Simulation summary

Within r2SCAN with HSE06 band edges, nitrogen on the oxygen site (N<sub>O</sub>) in Al<sub>4</sub>BaO<sub>7</sub> (Pnma, No. 62) (Wyckoff 8d, x = 0.19, y = 0.53, z = 0.15) is found to have an unpaired electron count at charge +3 of 0.00, an unpaired electron count at charge +2 of 1, an unpaired electron count at charge +1 of 0.00, an unpaired electron count at charge 0 of 1 and an unpaired electron count at charge -1 of 0.00.
Within r2SCAN+rVV10, a cubic Nb<sub>3</sub>Al<sub>2</sub>C (100)/rock-salt TbN (100) junction is found to have a shortest nearest-neighbor distance across the interface of 1.83 Å and an interfacial dipole energy of 1.37 eV.